Computed values

At the r²SCAN+rVV10 level, TlCu2Se2 (I4/mmm) shows a net moment per formula unit of 0.00 μB.